Simulation summary

| crystal | space group | theory | result |
|---|---|---|---|
| BaSr3Pd | I4mm | AM05 | unit cell volume (Z = 2) 458.5 Å³; volume per atom 45.85 Å³ |
| trigonal Ti₃SbGa₂N₂ | P3m1 | MACE-MPA-0 (machine-learned potential) | unit cell volume (8 atoms) 122.1 Å³ |
| rhombohedral AlCo | R3̄m | SevenNet-0 (machine-learned potential) | unit cell volume (hexagonal axes, Z = 3) 69.81 Å³ |
| B19 VPt | Pmma | DFT-LDA | unit cell volume 54.07 Å³; number of atoms in the cell 4 |
| monoclinic TiZr₅O₁₂ | Pc | r²SCAN+rVV10 | unit cell volume (36 atoms) 413.6 Å³ |
| triclinic Ir₂AsO₅ | P1̄ | r²SCAN+rVV10 | unit cell volume 777.0 Å³; number of formula units Z 8; volume per atom 12.14 Å³ |
| triclinic Pt₇Ni₄ | P1̄ | DFT (r2SCAN) | unit cell volume (Z = 1) 153.0 Å³; volume per atom 13.91 Å³ |
| monoclinic Ru₂GeSi | P2₁ | DFT (r2SCAN) | unit cell volume 109.3 Å³; number of atoms in the cell 8 |